First-principles data

We ran r²SCAN+rVV10 on Cs2LaBiS4 [P2/m, No. 10] and found that its unit cell volume is 249.5 Å³ and its number of atoms in the cell is 8.